Computed values

compound; space group; method; result
FePd; P6_3/mmc, no. 194; GGA-PBEsol; unit cell volume (4 atoms) 52.92 Å³
W3SeS; Cmcm, no. 63; rVV10; "unit cell volume 361.5 Å³; number of atoms in the cell 20; volume per atom 18.07 Å³"
Pt; -; revPBE; "unit cell volume 63.15 Å³; number of atoms in the cell 4; volume per atom 15.79 Å³"
NaAgC2; P4/mmm; r²SCAN; "unit cell volume (4 atoms) 73.10 Å³; volume per atom 18.28 Å³"
AuPd4; R-3m; HSE; "unit cell volume (hexagonal axes) 231.7 Å³; number of atoms in the cell 15; volume per atom 15.45 Å³"
Na2ClBr; R-3m, no. 166; GGA-PBE; "unit cell volume (hexagonal axes) 301.2 Å³; number of formula units Z 3"
Nb2WSi6; C222; r²SCAN+SOC; "unit cell volume 254.1 Å³; number of formula units Z 2"
CdGeN2; Pca21; r²SCAN; "unit cell volume (32 atoms) 418.6 Å³; volume per atom 13.08 Å³"